compound  symmetry  functional  result
CaPtGaSn  Cmc21  r2SCAN meta-GGA  density of states at the Fermi energy including spin-orbit interaction 0.27 per eV per atom
CaWB<sub>4</sub>  Pbam, orthorhombic  r2SCAN meta-GGA  density of states at the Fermi energy including spin-orbit interaction 0.09 per eV per atom; cohesive energy with SOC 6.11 eV/atom
In<sub>2</sub>Sb  P-3m1, trigonal  r2SCAN+rVV10  density of states at the Fermi energy including spin-orbit interaction 0.39 per eV per atom
Ca2NiOsO6  P21/c  r2SCAN+U  density of states at the Fermi energy including spin-orbit interaction 0.15 per eV per atom
MgWFe<sub>4</sub>  F-43m, cubic  r2SCAN meta-GGA  density of states at the Fermi energy including spin-orbit interaction 0.51 per eV per atom; cohesive energy with SOC 4.42 eV/atom
La2RuIrP2O2  P-4m2  r2SCAN meta-GGA  density of states at the Fermi energy including spin-orbit interaction 0.15 per eV per atom; cohesive energy with SOC 6.33 eV/atom
Cs<sub>4</sub>Np<sub>3</sub>VS<sub>8</sub>  R-3m, rhombohedral  r2SCAN+rVV10  density of states at the Fermi energy including spin-orbit interaction 0.19 per eV per atom
Ta7S12  C2/m  r2SCAN+rVV10  density of states at the Fermi energy including spin-orbit interaction 0.37 per eV per atom; cohesive energy with SOC 6.08 eV/atom